First-principles data

CsTmS$_{2}$ [R$\bar{3}$m, rhombohedral], Cl$_{\mathrm{S}}$ defect; r2SCAN+rVV10 with HSE06 band edges (remark: 4f levels left out); (0/+) level relative to the valence band maximum: 2.95 eV; (0/+) level's depth below the conduction band minimum: 0.05 eV
Au1 Cs1 Mn3 Te4 [Ima2, #46]; HSE; calculated energy band gap: 2.33 eV
Ni2CrV3(PO4)6 [P1]; r2SCAN+U; ΔE$_{hull}$: 17 meV/atom; density: 3.50 g/cm^3
MgBeMn2Ga4Mo3O16 [P63mc]; HSE; atomic volume: 10.6 Å³/atom
2H-MoS$_{2}$ [P6$_{3}$/mmc, hexagonal], C$_{\mathrm{S}}$–Cl$_{\mathrm{S}}$ center; r²SCAN; E$_{b}$ (isolated defects minus complex) for C$_{\mathrm{S}}^{0}$ + Cl$_{\mathrm{S}}^{+}$ -> (C$_{\mathrm{S}}$-Cl$_{\mathrm{S}}$)$^{+}$: 0.22 eV; E$_{b}$ (isolated defects minus complex) for C$_{\mathrm{S}}^{-}$ + Cl$_{\mathrm{S}}^{+}$ -> (C$_{\mathrm{S}}$-Cl$_{\mathrm{S}}$)$^{0}$: 0.66 eV; E$_{b}$ (isolated defects minus complex) for C$_{\mathrm{S}}^{-}$ + Cl$_{\mathrm{S}}^{0}$ -> (C$_{\mathrm{S}}$-Cl$_{\mathrm{S}}$)$^{-}$: 0.91 eV
Bi4GeTe7 [P-3m1]; r2SCAN+rVV10; net spin moment: 0.00 μ_B/atom
Sc16HfSi15O56 [R-3m]; r²SCAN; atomic volume: 9.3 Å³/atom
NaSrHgBi [F-43m]; GGA-PBEsol; atomic volume: 29.5 Å³/atom
ZnGaAsS [R3m], electrons; r2SCAN + SOC; maximum power factor per unit relaxation time (PF/τ) at room temperature: 4.0 ×10¹⁰ W/(m K² s); maximum power factor per unit relaxation time (PF/τ) at 600 K: 16 ×10¹⁰ W/(m K² s); maximum power factor per unit relaxation time (PF/τ) at 900 K: 37 ×10¹⁰ W/(m K² s)
CuAs$_{2}$O$_{6}$ [C2/m, monoclinic]; r²SCAN; compression modulus: 156 GPa
AgPS [Pnma, orthorhombic], holes; r2SCAN + SOC (remark: The undoped crystal's own electrons and holes change the coefficient by 10 μV/K or more up to 10¹⁹ per cm³ at 600 K and up to 10²⁰ at 900 K, and the second set's often at heavier doping and lower temperature too. Those values, of which some even have their sign reversed, hang on the gap, and on giving electrons and holes the same relaxation time. r2SCAN usually makes a gap too narrow. HSE06 gives these bands a gap of 0.89 eV); Seebeck coefficient at 900 K and a carrier concentration of 1e+18 cm⁻³: -72 μV/K; Seebeck coefficient at 900 K and a carrier concentration of 1e+19 cm⁻³: 15 μV/K; Seebeck coefficient at 900 K and a carrier concentration of 1e+20 cm⁻³: 180 μV/K; Seebeck coefficient at 900 K and a carrier concentration of 1e+21 cm⁻³: 74 μV/K
Y$_{2}$Fe$_{3}$Ir$_{2}$B$_{4}$ [Fmmm, orthorhombic]; r²SCAN; avg. Bader vol. (Y): 13.7 Å³; avg. Bader vol. (Fe): 11.5 Å³; avg. Bader vol. (Ir): 17.9 Å³; avg. Bader vol. (B): 9.5 Å³
TlCdPCl6 [P312]; GGA-PBEsol; calculated minimum direct band gap: 2.670 eV
YSc2AlN4 [R3m]; r²SCAN; E$_{f}$: -1.82 eV/atom
defect-spinel Al$_{2}$S$_{3}$, Mn$_{\mathrm{Al}}$ defect, Wyckoff 8e, x = 0, y = 0.25, z = 0.2; r2SCAN with HSE06 band edges (remark: further charges may be stable); number of unpaired electrons (q = -1): 5
SrPtZnGe2 [I-4m2]; r²SCAN; ρλ along the worst axis: 16.0 ×10⁻¹⁶ Ω m²